Formula, Symmetry, System, Functional, Remark, Surface energy σ [J m-2]
Hf4ZnGa (101) surface, "P4/mcc, No. 124", d_slab = 8.1 Å, HSE, doubtful: it includes the strain energy of another functional's geometry, 1.86
Ba2AgCu, R3m, "(11-20) surface, 4.6 Å film", AM05, -, 0.67
Ba2TbWO6, Fm-3m, (331) surface, r²SCAN, -, 1.27
Ti3Fe2Pd (110) surface, "P4/mmm, No. 123", d_slab = 10.1 Å, EAM (force field), -, 1.68
Zr3GeO (130) surface, "Cmcm, No. 63", -, r²SCAN, -, 1.42
MgCuSn (110) surface, "F-43m, No. 216", "MgCuSn-terminated, with MgCuSn beneath", r²SCAN, -, 1.00
GaTi2TaO8 (21-1) surface, "P2/c, No. 13", -, r²SCAN, -, 1.20
CuNiV4O12 (100) surface, "C2, No. 5", "terminated by 4 O, with 2 V and O beneath", r²SCAN+U, -, 0.48